Simulation summary

Within r2SCAN+rVV10, CHS3 [P2_1] is found to have a cell volume V (Z = 8) of 745.2 Å³ and a volume per atom of 18.63 Å³.
Within hybrid DFT (HSE06), β-aluminium titanate [Cmcm] is found to have a cell volume V (Z = 4) of 323.2 Å³.
GaBPSb [P3m1] was studied in PET-OMAD-S (machine-learned potential), where its cell volume V (4 atoms) equals 75.57 Å³ and its volume per atom equals 18.89 Å³.
Within PET-OMat-S (machine-learned potential), Ca5PdAg4 [P4/mmm] is found to have a cell volume V of 250.1 Å³ and a number of atoms in the cell of 10.
Within GAM, Y3MoO6 [R-3] is found to have a cell volume V (hexagonal axes, Z = 6) of 875.8 Å³.
Within PET-OMat-S (machine-learned potential), YCu4Zn2 [I4/mmm] is found to have a cell volume V (14 atoms) of 207.7 Å³.
Within r2SCAN+rVV10, Ba4Sb2O [I4mm] is found to have a cell volume V (Z = 2) of 504.3 Å³.
Within r2SCAN+U, K5CuO2(O2) [Cccm] is found to have a cell volume V (40 atoms) of 798.0 Å³.
Within DFT (r2SCAN), Mo4Ir5Ge [Amm2] is found to have a cell volume V (40 atoms) of 592.0 Å³.
strontium disulfide [Immm] was studied in hybrid DFT (HSE06), where its cell volume V equals 160.3 Å³ and its number of atoms in the cell equals 6.
boron nitride [Fmm2] was studied in r2SCAN+rVV10, where its cell volume V (Z = 4) equals 71.30 Å³.
Within DFT (PBEsol), LiMoO3 [Pnma] is found to have a cell volume V (Z = 4) of 204.0 Å³ and a volume per atom of 10.20 Å³.
Within PBE+D4, orthorhombic tridymite (SiO2) [C2221] is found to have a cell volume V (24 atoms) of 343.1 Å³ and a volume per atom of 14.30 Å³.
TiFeBe4 [F-43m] was studied in DFT (r2SCAN), where its cell volume V equals 224.9 Å³, its number of formula units Z equals 4 and its volume per atom equals 9.370 Å³.
ordered Hf2In0.5Ga0.5 [C2/m] was studied in DFT (r2SCAN), where its cell volume V (12 atoms) equals 247.7 Å³.
LaGa2Ge2 [P-3m1] was studied in DFT (PBEsol), where its cell volume V equals 110.9 Å³ and its number of atoms in the cell equals 5.